DFT results

We ran r2SCAN on rhombohedral Al5Ga4 [R-3m, No. 166] and found that its magnetic moment is 0.00 μB per formula unit.

We ran r2SCAN on orthorhombic Ni2MnLa [Cmcm, No. 63] (remark: the magnetic order is undecided) and found that its net moment per formula unit is 4.6 μB.